Calculated properties

| compound | space group | method | remark | lowest plasmon excitation energy (polarization-averaged or polarized along the best-conducting direction) [eV] |
|---|---|---|---|---|
| CuAsTe | Pnma | r2SCAN, for the best-conducting or the mean polarisation | above a zero of ε1 at 0.53 eV that is too damped to count | 17.03 |
| Ba₂ZnIn₇ | P4mm | r2SCAN+rVV10, for the best-conducting or the mean polarisation | above a zero of ε1 at 1.29 eV that is too damped to count | 10.66 |
| Co₅Ni₃Al₁₈ | Cm | r2SCAN, for the best-conducting or the mean polarisation | above a zero of ε1 at 0.93 eV that is too damped to count | 17.87 |
| SrY₃Te₄ | R3̄m | r2SCAN, for the best-conducting or the mean polarisation | - | 1.96 |
| La₂AlI₂ | P3̄m1 | r2SCAN, for the best-conducting or the mean polarisation | above a zero of ε1 at 0.44 eV that is too damped to count | 8.58 |
| Mg₄Pd₃Cu | Im3̄m | r2SCAN, for the best-conducting or the mean polarisation | above a zero of ε1 at 7.19 eV that is too damped to count | 12.17 |
| RhCuGa₂ | Cmme | r2SCAN, for the best-conducting or the mean polarisation | above a zero of ε1 at 0.37 eV that is too damped to count | 16.27 |
| Ba₂InO₄ | I4/mmm | r2SCAN+rVV10, for the best-conducting or the mean polarisation | - | 1.67 |
| Li₂AuSn | F4̄3m | r2SCAN, for the best-conducting or the mean polarisation | - | 2.27 |